| Formula | Symmetry | Theory | Result |
|---|---|---|---|
| PrAlO3 | R-3c | r²SCAN | conventional cell volume (hexagonal axes) 318.1 Å³; number of formula units Z 6 |
| V2Pt9Ag | P4/mmm | r²SCAN | cell volume (12 atoms) 180.4 Å³ |
| PbAl2O5 | Cmcm | r²SCAN | cell volume V 370.9 Å³; number of atoms in the cell 32; volume per atom 11.59 Å³ |
| CGe2O6 | C222 | r2SCAN+rVV10 | unit cell volume 232.2 Å³; number of formula units Z 2 |
| zinc-blende GaSb | F-43m | PBE | conventional cell volume 240.0 Å³; number of formula units Z 4 |
| Sc2PtLi | Fm-3m | PET-OMAD-S (machine-learned potential) | unit-cell volume (Z = 4) 276.3 Å³ |
| NH4SnI5 | P-42m | r²SCAN | volume of the unit cell (11 atoms) 343.6 Å³ |
| AlF8KMg2 | C2/m | r²SCAN | volume of the unit cell (24 atoms) 317.8 Å³ |
| Li3Sb | Pm-3n | PET-OMAD-S+D3(BJ) (machine-learned potential) | cell volume V 127.6 Å³; number of atoms in the cell 8 |
| ordered Ca4Sn0.5Ge0.5P | I4/mmm | r²SCAN | unit cell volume 711.3 Å³; number of atoms in the cell 24 |
| Cs2Be3S4 | Ibam | r²SCAN | unit cell volume (Z = 4) 782.3 Å³ |
| AgInO | P-42m | r²SCAN | unit cell volume (Z = 4) 241.5 Å³ |
| ClNa | - | PBE+D3 | volume of the conventional unit cell 179.2 Å³; number of formula units Z 4 |
| Li2HgSnS2Te2 | C2 | PET-OMAD-S+D3(BJ) (machine-learned potential) | cell volume 406.8 Å³; number of formula units Z 2 |
| HfTi | C2 | MACE-MPA-0 (machine-learned potential) | volume of the conventional unit cell 236.2 Å³; number of formula units Z 6; volume per atom 19.69 Å³ |
| orthorhombic Ba2Cu3O7Sm | - | PBEsol | volume of the unit cell (13 atoms) 169.9 Å³; volume per atom 13.07 Å³ |
| NaCd2AlO4 | I-42m | r²SCAN | unit cell volume 225.0 Å³; number of formula units Z 2 |
| CGeLi4O6 | C2 | PBEsol | cell volume V 234.4 Å³; number of atoms in the cell 24 |
| α-cristobalite O2Si | P41212 | AM05 | conventional cell volume 186.8 Å³; number of atoms in the cell 12 |
| ilmenite-type MgO3Sn | R-3 | rigid-ion Morse (force field) | unit cell volume (hexagonal axes) 343.6 Å³; number of formula units Z 6 |
| Y16MnW7O48 | P1 | r²SCAN | volume of the unit cell 930.2 Å³; number of formula units Z 1 |
| FO5V3 | P-1 | r2SCAN+U | volume of the unit cell (18 atoms) 184.9 Å³; volume per atom 10.27 Å³ |
| IrV2O5 | P1 | r2SCAN+U | unit cell volume (16 atoms) 170.1 Å³ |
| AuCuSc3 | P2/m | PET-OMat-S (machine-learned potential) | unit-cell volume 211.2 Å³; number of atoms in the cell 10; volume per atom 21.12 Å³ |